Computed values

Calculations on the (331) facet of C15 CaPt$_{2}$ with r²SCAN yield an electron work function of 3.42 eV.
With r²SCAN, we obtain for a neutral Fe vacancy in Co2FeSi [Fm-3m] (Fe-rich) an E$_{form}$ of 1.13 eV.
With r2SCAN with spin–orbit coupling, we obtain for positive charge carriers (holes) in Ca$_{3}$P$_{3}$N$_{7}$ [P2/c, No. 13] a thermopower at 300 K for a doping level of 1e+18 cm⁻³ of 652 μV/K, a thermopower at 300 K for a doping level of 1e+19 cm⁻³ of 454 μV/K, a thermopower at 300 K for a doping level of 1e+20 cm⁻³ of 260 μV/K and a thermopower at 300 K for a doping level of 1e+21 cm⁻³ of 83 μV/K.
Calculations on BaCa$_{2}$Ag$_{3}$ [P4/mmm, No. 123] with r²SCAN yield a g(E$_{F}$) of 0.68 per eV per atom.
With r2SCAN+rVV10, we obtain for Y$_{2}$MgBi [P4/mmm, No. 123] a reflectivity (450 nm) of 53 %, a reflectivity (550 nm) of 51 %, a reflectivity (633 nm) of 50 % and a reflectivity (650 nm) of 51 %.
With r²SCAN, we obtain for Tb$_{7}$MnBr$_{12}$ [R$\bar{3}$, No. 148] (remark: 4f moments left out) a maximum local moment m$_{max}$ of 2.86 μ_B, a magnetic polarization J of 0.00 T and an energy gain of the FM state over the most stable alternative spin configuration of -5 meV per magnetic atom.
Calculations on cubic K$_{2}$O(111) covered by cubic Au(111) with r2SCAN+rVV10 with HSE06 band edges (remark: this method failed a lab check: a barrier's change between two metals on one substrate) yield an E$_{c}$ − E$_{F}$ at the interface of 2.57 eV and an E$_{F}$ − E$_{v}$ at the interface of 0.644 eV.
Calculations on Ag$_{5}$BiF$_{8}$ [I$\bar{4}$, No. 82] with r²SCAN yield a m$_{n}$* parallel to the (001) plane of 1.5 mₑ and an effective electron mass in the c direction of 3.6 mₑ.